Calculated properties

1. CdI2-type Cl2Ti, (0001) face, outermost layer Cl, subsurface Ti, from the bulk band edges: r2SCAN+U+rVV10 surface EA 3.19 eV
2. Mo3Se4Te2 in P3m1, at 3 GPa: r2SCANh calculated minimum direct band gap 1.380 eV
3. Nb4CrSi3 in I4/mcm, (301) surface: DFT-r2SCAN surface formation energy 2.48 J/m2
4. FeO4Ta in F222: vdW-DF-cx net magnetization 0.00 μ_B/atom